DFT results

C9H9ClN2O2 in #2 | r²SCAN+D3(BJ)-ATM | unit cell volume (Z = 2): 447.7 Å³